Computed values

cesium manganate (Cs2MnO4) (Pnma) | r2SCAN+U | C_V at 50 K 65.8 J/(mol K) | C_V at 100 K 96.6 J/(mol K) | C_V at 200 K 124.6 J/(mol K) | C_V at 298 K 140.7 J/(mol K) | C_V at 600 K 161.7 J/(mol K) | C_V at 1000 K 169.4 J/(mol K)
CaFeCoB2 (I-4m2) | r2SCAN meta-GGA | distance to the convex hull 94 meV per atom | cohesion energy 5.00 eV per atom | density of states at the Fermi level 0.43 per eV per atom | Sommerfeld constant without mass enhancement 5.10 mJ/(mol K²) | volumetric mass density 4.60 g/cm^3
ZrWAl6 (P4/mmm) | r2SCAN meta-GGA | distance to the convex hull 30 meV per atom | cohesion energy 4.73 eV per atom | density of states at the Fermi level 0.31 per eV per atom | Sommerfeld constant without mass enhancement 5.92 mJ/(mol K²) | volumetric mass density 5.67 g/cm^3 | energy of formation including the spin-orbit interaction -0.324 eV per atom
CoNi2Ga4 (I4/mmm) | r2SCAN meta-GGA | distance to the convex hull 84 meV per atom | cohesion energy 3.90 eV per atom | density of states at the Fermi level 0.40 per eV per atom | Sommerfeld constant without mass enhancement 6.58 mJ/(mol K²) | volumetric mass density 8.19 g/cm^3
MnNi2Pd9 (P4/mmm) | r2SCAN meta-GGA | distance to the convex hull 39 meV per atom | cohesion energy 4.22 eV per atom | density of states at the Fermi level 1.07 per eV per atom | Sommerfeld constant without mass enhancement 30.1 mJ/(mol K²) | volumetric mass density 10.95 g/cm^3
Pt3Cu4 (Imm2) | r2SCAN meta-GGA | distance to the convex hull 66 meV per atom | cohesion energy 4.77 eV per atom | density of states at the Fermi level 0.58 per eV per atom | Sommerfeld constant without mass enhancement 9.52 mJ/(mol K²) | volumetric mass density 14.99 g/cm^3 | energy of formation including the spin-orbit interaction -0.102 eV per atom
CuCrTe4 (P2/m) | r2SCAN+rVV10 | distance to the convex hull 25 meV per atom | cohesion energy 3.20 eV per atom | density of states at the Fermi level 0.26 per eV per atom | Sommerfeld constant without mass enhancement 3.72 mJ/(mol K²) | volumetric mass density 6.62 g/cm^3 | energy of formation including the spin-orbit interaction -0.211 eV per atom
Co4Cu3 (R-3m) | PBEsol+DMFT | electronic specific heat coefficient 60.655 mJ/(mol K²)
melt-quenched amorphous SiAlYOx (Si:Al:Y = 68:21:11) | r2SCAN+rVV10 (remark: a learned potential made the glass) | vibrational entropy S_vib at 300 K 1.79 k_B per atom | zero-point energy (ZPE) 97.8 meV per atom
Hf6MoSb2 (P-62m) | r2SCAN meta-GGA | distance to the convex hull 43 meV per atom | cohesion energy 5.80 eV per atom | density of states at the Fermi level 0.55 per eV per atom | Sommerfeld constant without mass enhancement 11.61 mJ/(mol K²) | volumetric mass density 12.21 g/cm^3 | energy of formation including the spin-orbit interaction -0.367 eV per atom
Sc3Rh2In4 (P-6) | r2SCAN meta-GGA | distance to the convex hull 0.0 meV per atom | cohesion energy 4.34 eV per atom | density of states at the Fermi level 0.45 per eV per atom | Sommerfeld constant without mass enhancement 9.54 mJ/(mol K²) | volumetric mass density 7.38 g/cm^3
Th2SeI2 (R-3m) | PBEsol, harmonic, at constant volume | vibrational heat capacity at 298 K from PBEsol harmonic phonon calculations 121.0 J/(mol K)
antiperovskite Lu3AlC | r2SCAN, quasi-harmonic to first order, at constant pressure, with the electrons' part, if any | heat capacity at constant pressure at 300 K (r2SCAN) 113.5 J/(mol K)
Cu2TiTe3 (P21/m) | PBEsol+DMFT | electronic specific heat coefficient 2.376 mJ/(mol K²)
Ca3Zn8Ga (R3m) | r2SCAN meta-GGA | distance to the convex hull 124 meV per atom | cohesion energy 1.95 eV per atom | density of states at the Fermi level 0.38 per eV per atom | Sommerfeld constant without mass enhancement 10.8 mJ/(mol K²) | volumetric mass density 5.30 g/cm^3
TbIrGe (Pnma), element: Ge | r2SCAN, harmonic, at constant volume | C_V(298 K) from r2SCAN harmonic phonons 72.0 J/(mol K)
Sc2AlB6 (Pbam) | r2SCAN meta-GGA | distance to the convex hull 0.0 meV per atom | cohesion energy 6.11 eV per atom | density of states at the Fermi level 0.16 per eV per atom | Sommerfeld constant without mass enhancement 3.42 mJ/(mol K²) | volumetric mass density 3.53 g/cm^3
Ti4Rh2In5 (P2/m) | r2SCAN meta-GGA | distance to the convex hull 27 meV per atom | cohesion energy 4.23 eV per atom | density of states at the Fermi level 0.38 per eV per atom | Sommerfeld constant without mass enhancement 9.8 mJ/(mol K²) | volumetric mass density 7.83 g/cm^3
cobalt (Co) (P6/mmm), (0001) surface, 8.8 Å slab | PBEsol+DMFT | electronic specific heat coefficient 19.33 mJ/(mol K²)
Ca3Pd6Bi5 (Immm) | r2SCAN meta-GGA | distance to the convex hull 26 meV per atom | cohesion energy 3.62 eV per atom | density of states at the Fermi level 0.41 per eV per atom | Sommerfeld constant without mass enhancement 13.7 mJ/(mol K²) | volumetric mass density 9.37 g/cm^3 | energy of formation including the spin-orbit interaction -0.559 eV per atom
CoSi (P21/c), double counting: fixed, bands: r2scan, kelvin: 600 | r2SCAN+DMFT at 600 K with a fixed double counting, paramagnetic | paramagnetic DMFT band gap 0.0 eV | mass renormalisation factor within DMFT 1.26 | coefficient of the T-linear electronic heat capacity per formula unit in DMFT 1.1 mJ/(mol K²) | maximum persistent local magnetic moment along one axis in the paramagnetic state (DMFT) 0.06 Bohr magnetons | max. local √⟨m_z²⟩ (DMFT) 1.28 Bohr magnetons; vs expt.: CoSi (P213): Sommerfeld coefficient 1.3 mJ/(mol K²)
CaGaIrO6 (P-31c) | r2SCAN meta-GGA | S_vib at 50 K 14.4 J/(mol K) | S_vib at 100 K 47.7 J/(mol K) | S_vib at 200 K 119.7 J/(mol K) | S_vib at 298 K 180.9 J/(mol K) | S_vib at 600 K 315.9 J/(mol K) | S_vib at 1000 K 425.7 J/(mol K)
Rb2GdIrO6 (Fm-3m) | r2SCAN meta-GGA | distance to the convex hull 5 meV per atom | cohesion energy 4.80 eV per atom | density of states at the Fermi level 0.53 per eV per atom | Sommerfeld constant without mass enhancement 12.5 mJ/(mol K²) | volumetric mass density 6.96 g/cm^3 | energy of formation including the spin-orbit interaction -1.839 eV per atom
VCo2Zn (P4/mmm) | PBEsol+DMFT | electronic specific heat coefficient 14.536 mJ/(mol K²)